{"compound": "Cd2Bi", "space_group": "P6/mmm", "method": "r2SCAN", "volume of the conventional unit cell (3 atoms) [Å³]": 79.12, "volume per atom [Å³]": 26.37}
{"compound": "MgMoN2", "space_group": "R-3m, rhombohedral", "method": "r2SCAN", "volume of the conventional unit cell (hexagonal axes) [Å³]": 118.1, "number of atoms in the cell": 12}